When KW2O4F5 in P2/c is calculated with HSE06+D3, the magnetic moment per atom is 0.0 μB/atom. When TaPt in R-3m is calculated with PET-OMat-S (machine-learned potential), the lowest zone-center optical phonon frequency (negative if imaginary) is 75.24 1/cm. When the (0001) surface plane of NaV3N4 in P-3m1 is calculated with DFT (r2SCAN), the WF is 2.6 eV. We ran DFT (r2SCAN) on YScPd2Al4 in Amm2 and found that its mean Bader effective charge Q_B of Y is 1.63 e, its mean Bader effective charge Q_B of Sc is 1.55 e, its mean Bader effective charge Q_B of Pd is -3.19 e and its mean Bader effective charge Q_B of Al is 0.80 e. We ran hybrid DFT (HSE06) on TlNbOCl4 in C2 and found that its theoretical bandgap is 2.6 eV. We ran DFT (r2SCAN) on ScIr5 in Cmmm and found that its theoretical bandgap is 0.0 eV. We ran DFT (r2SCAN) on La6Pd5Ag in Immm and found that its plasma frequency is 4.54 eV, its rms electron group velocity at E_F is 4.78 ×10⁵ m/s, its ρλ is 12.2 ×10⁻¹⁶ Ω m², its plasma frequency along the direction where it is lowest is 4.15 eV, its maximum plasma frequency is 4.76 eV and its product of bulk resistivity and mean free path (ρ_0λ) along the optimal axis is 11.3 ×10⁻¹⁶ Ω m². We ran DFT (r2SCAN) on CdGaPS in R3m (at a temperature of 600 K) and found that its lattice thermal conductivity (k_L) is 8.0 W/mK, its isotopically pure κ_ph is 8.2 W/mK, its κ_L at 100 nm grain size is 4.6 W/mK, its lattice heat diffusivity is 4.5 mm²/s, its constant-volume volumetric heat capacity ρc_v is 1.79 MJ/(m³ K) and its heat-capacity-weighted anharmonic phonon linewidth as a percentage of frequency is 1.8.